DFT results

CuAu-ordered GaAlAs2 (space group P-4m2) was studied in PBE+D3, where its volume of the conventional unit cell equals 93.34 Å³ and its number of atoms in the cell equals 4.
Cu2IrK2O6 (space group No. 12) was studied in DFT (r2SCAN), where its conventional cell volume (Z = 2) equals 303.6 Å³.
BPt2 (space group No. 58) was studied in MACE-MPA-0 (machine-learned potential), where its unit-cell volume (6 atoms) equals 80.42 Å³.
CoAlGe (space group Pnma) was studied in DFT (r2SCAN), where its unit cell volume equals 170.5 Å³ and its number of formula units Z equals 4.
Within MACE-MPA-0 (machine-learned potential), Cu2MnS4Si (space group No. 31) is found to have a volume of the conventional unit cell of 300.2 Å³ and a number of formula units Z of 2.
Within hybrid DFT (HSE06), KIBr2 (space group R-3m) is found to have a unit cell volume (hexagonal axes, Z = 3) of 459.4 Å³.
Hf8Co4CuRh3 (space group I4/mmm) was studied in PET-OMat-S (machine-learned potential), where its volume of the unit cell (32 atoms) equals 528.5 Å³.
Within r²SCAN+rVV10, Ag5Cu3 (space group P2/m) is found to have a unit-cell volume of 119.0 Å³ and a number of atoms in the cell of 8.
Within r²SCAN+rVV10, Co3Sn3As4 (space group Fm-3m) is found to have a volume of the unit cell (80 atoms) of 1490 Å³.
Within DFT (r2SCAN), BGGSe (space group No. 1) is found to have a volume of the conventional unit cell (10 atoms) of 273.2 Å³.
CdLiRbTe2 (space group No. 119) was studied in DFT-PBEsol, where its conventional cell volume equals 311.7 Å³ and its number of formula units Z equals 2.
Within SevenNet-0 (machine-learned potential), LaO4Y2 (space group No. 63) is found to have a unit cell volume of 425.1 Å³ and a number of formula units Z of 4.
Au2MgSrZn2 (space group No. 164) was studied in hybrid DFT (HSE06), where its cell volume (6 atoms) equals 129.4 Å³.
Within DFT (r2SCAN), SnY (space group No. 62) is found to have a volume of the conventional unit cell of 487.7 Å³ and a number of formula units Z of 8.
Within rev-vdW-DF2, MoNbSe4 (space group No. 187) is found to have a unit-cell volume of 127.3 Å³ and a number of formula units Z of 1.
Within DFT-PBEsol, CLi (space group No. 225) is found to have a unit-cell volume of 74.32 Å³ and a number of atoms in the cell of 8.
Al3Ga2N5 (space group No. 44) was studied in PET-OMat-S (machine-learned potential), where its unit cell volume equals 221.6 Å³ and its number of formula units Z equals 2.
Within HSEsol, Fe2IrPb4RuSr2 (space group No. 21) (remark: doubtful) is found to have a unit cell volume (20 atoms) of 466.8 Å³.
ErFe2Si2 (space group I4/mmm) was studied in SevenNet-l3i5 (machine-learned potential), where its cell volume (10 atoms) equals 147.6 Å³.
Within hybrid DFT (HSE06), In3Zr (space group No. 139) is found to have a cell volume of 178.1 Å³, a number of formula units Z of 2 and a volume per atom of 22.26 Å³.
technetium tetrafluoride (space group No. 64) was studied in DFT (r2SCAN), where its volume of the conventional unit cell (Z = 4) equals 260.4 Å³ and its volume per atom equals 13.02 Å³.
titanium(IV) oxychloride (space group No. 123) was studied in DFT-PBE, where its unit cell volume equals 87.95 Å³ and its number of atoms in the cell equals 4.
Within BLYP, cubic antiperovskite Ca3GeO (space group Pm-3m) is found to have a conventional cell volume (Z = 1) of 109.5 Å³.
Within r²SCAN+rVV10, ZrAs2Se5 (space group P-1) is found to have a conventional cell volume (64 atoms) of 1675 Å³ and a volume per atom of 26.17 Å³.
Within r²SCAN+D4, BiCdIO2 (space group No. 63) is found to have a unit-cell volume of 416.6 Å³ and a number of atoms in the cell of 20.
Gd3InO6 (space group No. 148) was studied in DFT (r2SCAN), where its unit cell volume (hexagonal axes) equals 903.6 Å³ and its number of atoms in the cell equals 60.
Within r²SCAN+D4, zinc-blende GaSb (space group F-43m) is found to have a unit cell volume (8 atoms) of 227.7 Å³.
Ca2In2S5 (space group No. 164) was studied in PET-OMAD-S+D3(BJ) (machine-learned potential), where its cell volume (Z = 1) equals 212.7 Å³ and its volume per atom equals 23.63 Å³.
Within DFT (r2SCAN), Ti4PbC2Bi (space group P-6m2) is found to have a unit cell volume of 126.1 Å³ and a number of formula units Z of 1.
In2NZr2 (space group No. 166) was studied in DFT-PBEsol, where its unit cell volume (hexagonal axes, Z = 3) equals 282.1 Å³.
Within SevenNet-0 (machine-learned potential), Co2ScSi2 (space group No. 139) is found to have a cell volume of 137.0 Å³ and a number of formula units Z of 2.
GaNTi (space group No. 166) was studied in DFT (r2SCAN), where its unit cell volume (hexagonal axes) equals 257.9 Å³, its number of formula units Z equals 6 and its volume per atom equals 14.33 Å³.